DFT results

Pd3Hf [Pm-3m] was studied in GGA-PBEsol, where its orientation-averaged linear thermal expansion coefficient αL(300 K) equals 9.229 10⁻⁶/K, its macroscopic Grüneisen parameter at 300 K equals 2.209, its isobaric heat capacity at 300 K equals 97.88 J/(mol K) and its entropy (298.15 K) equals 143.04 J/(mol K).